formula & symmetry & theory & result \\
\hline
Ti5C2N3 & P-6m2 & GGA-PBEsol & unit cell volume 99.10 Å³; number of atoms in the cell 10 \\
CsCuPTe2Se & P21/c & r2SCAN meta-GGA & unit cell volume (Z = 4) 790.8 Å³ \\
AlBPN & P3m1 & PET-OMat-S (machine-learned potential) & unit cell volume (Z = 1) 46.60 Å³ \\
PdPb2 & I4/mcm & r2SCAN meta-GGA & unit cell volume 283.6 Å³; number of formula units Z 4; volume per atom 23.63 Å³ \\
Nb4Mo3Fe & Pmmm & MACE-MPA-0 (machine-learned potential) & unit cell volume 131.3 Å³; number of atoms in the cell 8; volume per atom 16.41 Å³ \\
AuNiPdSn & P3m1 & GGA-PBEsol & unit cell volume 70.77 Å³; number of atoms in the cell 4 \\
NaH & Fm-3m & r²SCAN+rVV10 & unit cell volume (8 atoms) 109.0 Å³; volume per atom 13.63 Å³ \\
LaCoO3 & P21/m & r²SCAN+U & unit cell volume (20 atoms) 256.0 Å³ \\
HgIn4As4Se & R3m & PET-OMat-S+D3(BJ) (machine-learned potential) & unit cell volume (hexagonal axes, Z = 3) 863.5 Å³; volume per atom 28.78 Å³ \\
Cd3Hg3Se5Te & P3m1 & Stillinger-Weber (force field) & unit cell volume 345.5 Å³; number of atoms in the cell 12 \\
Zn5Se3STe & Cm & Stillinger-Weber (force field) & unit cell volume 468.0 Å³; number of formula units Z 2 \\
FeVSbO6 & P42nm & r²SCAN+U+rVV10 & unit cell volume 190.3 Å³; number of formula units Z 2 \\
MgAu3 & P63/mmc & GGA-PBE & unit cell volume 142.3 Å³; number of atoms in the cell 8 \\
GeBiSb3Se7 & P3m1 & DFT-LDA & unit cell volume (12 atoms) 299.0 Å³; volume per atom 24.91 Å³ \\
Ba4CaO5 & I4/m & HSE06 hybrid DFT & unit cell volume 393.4 Å³; number of formula units Z 2 \\
InB3AsPSb2 & P1 & SOGGA11 & unit cell volume (8 atoms) 147.0 Å³ \\
perovskite KNiF3 & - & vdW-DF-cx & unit cell volume (5 atoms) 63.90 Å³; volume per atom 12.78 Å³ \\
C54-TiSi2 & - & HSE06 hybrid DFT & unit cell volume (24 atoms) 332.9 Å³ \\
Ba2CaFeO6 & Fm-3m & r²SCAN+U & unit cell volume (Z = 4) 558.8 Å³; volume per atom 13.97 Å³ \\
LiBaH3 & Pm-3m & r²SCAN+rVV10 & unit cell volume 63.05 Å³; number of formula units Z 1 \\
Sn7Si5 & Cm & SevenNet-0 (machine-learned potential) & unit cell volume (Z = 2) 692.4 Å³ \\
La2ZrCo & Pnma & r2SCAN meta-GGA & unit cell volume (16 atoms) 421.4 Å³ \\
Sr2Au2BiSb & P-4m2 & HSE06 hybrid DFT & unit cell volume (6 atoms) 176.5 Å³ \\
V3HgN2 & P63/mmc & SevenNet-0 (machine-learned potential) & unit cell volume 140.2 Å³; number of atoms in the cell 12; volume per atom 11.68 Å³ \\
SrCu3 & R-3m & MACE-MPA-0 (machine-learned potential) & unit cell volume (hexagonal axes, 12 atoms) 244.5 Å³ \\
MgScB4 & Immm & optB88-vdW & unit cell volume (Z = 2) 119.0 Å³; volume per atom 9.916 Å³ \\
PdAuBi4Sb4 & C222 & MACE-MPA-0 (machine-learned potential) & unit cell volume 564.2 Å³; number of formula units Z 2 \\
Cu3NiO5 & P-1 & r²SCAN+U & unit cell volume (18 atoms) 177.7 Å³; volume per atom 9.870 Å³ \\
Cs2TlNiF6 & Fm-3m & GGA-PBE & unit cell volume (Z = 4) 756.7 Å³ \\
Mg2Hg3Te5 & I-4m2 & r2SCAN meta-GGA & unit cell volume 696.1 Å³; number of formula units Z 2 \\
Cd6S5Se & P3m1 & GGA-PBEsol & unit cell volume 304.3 Å³; number of atoms in the cell 12 \\
Na2PdI2Br4 & I4/mmm & r2SCAN meta-GGA & unit cell volume (18 atoms) 586.2 Å³; volume per atom 32.57 Å³ \\